Simulation summary

compound, space group, functional, ΔE_mix vs. Imm2 CdHg6SeTe6 and Imm2 CdHg6SeS6 [meV atom⁻¹]
CdHg6SeTe4S2, #8, hybrid DFT (HSE06), 12.88